Computed values

r2SCAN+U run on Co1 Cu1 F4 (space group I4/mcm) finished: band gap pressure coefficient = -3.1 meV/GPa, calculated volume deformation potential of the band gap a_V = 0.37 eV, calculated direct-gap volume deformation potential a_V = 0.47 eV, volume scaling exponent of the magnetic moment = 0.07, modulus of hydrostatic compression = 120 GPa
r2SCAN+rVV10 run on Al1 Sr2 Te5 Y1 (space group Cmc2_1) finished: band gap pressure coefficient = -104 meV/GPa, calculated volume deformation potential of the band gap a_V = 3.63 eV, calculated direct-gap volume deformation potential a_V = 3.22 eV, modulus of hydrostatic compression = 34.8 GPa
r2SCAN+rVV10 run on ordered BaSe0.8S0.2 (space group Immm) finished: band gap pressure coefficient = -39.0 meV/GPa, calculated volume deformation potential of the band gap a_V = 1.63 eV, calculated direct-gap volume deformation potential a_V = 1.64 eV, modulus of hydrostatic compression = 41.7 GPa
r²SCAN run on SrDy2O4 (space group Pnma) (remark: 4f levels left out) finished: band gap pressure coefficient = -6.2 meV/GPa, calculated volume deformation potential of the band gap a_V = 0.73 eV, calculated direct-gap volume deformation potential a_V = 0.73 eV, modulus of hydrostatic compression = 118 GPa